Computed values

With r²SCAN, we obtain for Sc$_{5}$NbGa$_{6}$ (space group C2/m) an elastic stiffness constant C$_{44}$ of 73.5 GPa, an elastic stiffness constant C$_{55}$ of 35.1 GPa, an elastic stiffness constant C$_{66}$ of 63.4 GPa, an elastic stiffness constant C$_{15}$ of 24.6 GPa, an elastic stiffness constant C$_{25}$ of 4.9 GPa and an elastic stiffness constant C$_{35}$ of -18.5 GPa.